## Ni5CuP4 in I-4m2, (001) surface, slab: large
learned potential, on a structure that it relaxed and DFT didn't results
ΔE_H* (MLFF energy and relaxation, not DFT-relaxed): -0.47 eV
ΔE_S* (MLFF energy and relaxation, not DFT-relaxed): -0.37 eV
hydrogen adsorption energy minus sulfur adsorption energy from a machine-learning force field (MLFF), on an MLFF-optimised structure not optimised by DFT: -0.10 eV